| crystal | symmetry | functional | remark | result |
|---|---|---|---|---|
| tetragonal Mn2AuGa | P4/mmm, tetragonal | MACE-MPA-0 (machine-learned potential) | - | volume of the conventional unit cell 60.70 Å³; number of atoms in the cell 4 |
| triclinic BiIn24Al7N32 | P1, triclinic | r2SCANh | - | volume of the unit cell (64 atoms) 915.8 Å³ |
| rock-salt NaF | - | LDA | - | cell volume V (Z = 4) 89.54 Å³ |
| monoclinic Cd3Mg3Se2Te4 | Cm, monoclinic | HSE06 | - | unit cell volume (24 atoms) 772.5 Å³; volume per atom 32.19 Å³ |
| RbAsO3 | R-3 | r2SCAN+rVV10 | - | unit cell volume (hexagonal axes, 30 atoms) 426.9 Å³; volume per atom 14.23 Å³ |
| rhombohedral LaYS2 | R-3m, rhombohedral | r2SCAN | - | unit cell volume (hexagonal axes, 12 atoms) 278.6 Å³ |
| Sn3Bi | I-42d | rMS-RPBEl | - | volume of the conventional unit cell (16 atoms) 463.4 Å³ |
| ZrGeO4 | P4/nbm | PBEsol | - | volume of the unit cell 123.2 Å³; number of atoms in the cell 12 |
| rhombohedral AgNiTe2 | R-3m, rhombohedral | AM05 | - | cell volume (hexagonal axes) 248.2 Å³; number of atoms in the cell 12 |
| trigonal Mn6Sc2O9 | P-31m, trigonal | HSE06 | - | unit cell volume 194.1 Å³; number of atoms in the cell 17 |
| rhombohedral LiCa3FeO6 | R-3c, rhombohedral | r2SCAN | - | unit-cell volume (hexagonal axes, Z = 6) 740.5 Å³ |
| Rb2CuBrCl2I | Amm2 | HSE06 | not the ground state | unit cell volume (14 atoms) 527.8 Å³ |
| Y2AlTe | Cmcm | r2SCAN | - | volume of the unit cell (16 atoms) 437.0 Å³ |
| B20 CoSi | P213 | PET-OMAD-S (machine-learned potential) | - | cell volume (8 atoms) 84.29 Å³; volume per atom 10.54 Å³ |
| Ru7Pt | P4/mmm | PET-OMat-S (machine-learned potential) | - | unit-cell volume 115.8 Å³; number of atoms in the cell 8 |
| hexagonal TaSiC2 | P63mc, hexagonal | LDA | - | unit cell volume 95.50 Å³; number of formula units Z 2; volume per atom 11.94 Å³ |
| D024 TiNi3 | - | HSEsol | - | unit-cell volume 175.8 Å³; number of atoms in the cell 16 |
| monoclinic Mg2AsF | P21/m, monoclinic | r2SCAN | - | cell volume V 135.9 Å³; number of atoms in the cell 8; volume per atom 16.99 Å³ |
| cubic Fr2MoAgI6 | Fm-3m, cubic | PBEsol | - | unit-cell volume 1522 Å³; number of atoms in the cell 40 |
| orthorhombic ZrSi | Cmmm, orthorhombic | r2SCAN | - | volume of the unit cell (4 atoms) 73.14 Å³ |
| tetragonal Ta2NbGa2 | P4/mbm, tetragonal | SevenNet-l3i5 (machine-learned potential) | - | cell volume 169.1 Å³; number of atoms in the cell 10 |
| hexagonal V4PbC2As | P-6m2, hexagonal | PBEsol | - | unit-cell volume 101.1 Å³; number of atoms in the cell 8; volume per atom 12.64 Å³ |
| MoRh6Ge | P4/mmm | r2SCAN | - | volume of the conventional unit cell 111.9 Å³; number of formula units Z 1 |
| orthorhombic CFN | Imm2, orthorhombic | rev-vdW-DF2 | - | unit cell volume 96.73 Å³; number of atoms in the cell 6 |
| monoclinic HfTe3 | P21/m, monoclinic | rev-vdW-DF2 | - | unit cell volume 230.6 Å³; number of atoms in the cell 8 |
| tetragonal La3O4Br | P4/mmm, tetragonal | rMS-RPBEl | - | unit cell volume (8 atoms) 166.3 Å³ |
| trigonal InGa4BN6 | P3m1, trigonal | MACE-MPA-0 (machine-learned potential) | - | unit-cell volume 136.1 Å³; number of formula units Z 1 |
| tetragonal HfVMoGa4 | I-4m2, tetragonal | r2SCAN | - | unit cell volume (14 atoms) 217.1 Å³ |
| Ge | - | PBE | - | volume of the conventional unit cell 193.3 Å³; number of atoms in the cell 8 |
| trigonal YInN2 | P3m1, trigonal | revTPSS | - | cell volume V (12 atoms) 164.1 Å³; volume per atom 13.68 Å³ |
| monoclinic SnVF4 | C2/c, monoclinic | r2SCAN+U | - | unit cell volume 351.1 Å³; number of atoms in the cell 24 |
| Ni3PdIn8 | Pm-3m | MS-PBEl | - | unit cell volume (Z = 1) 241.2 Å³ |